Simulation summary

tetragonal Li-Cu compound LiCu3 [I4/mmm] (partner: MgO(001), face: (1 0 0)) was studied in r2SCAN meta-GGA, where its work of adhesion to MgO(001) by r2SCAN equals 0.45 J/m², its wetting ratio with MgO(001) by r2SCAN equals 0.17 and its energy of the interface with MgO(001) by r2SCAN equals 1.93 J/m².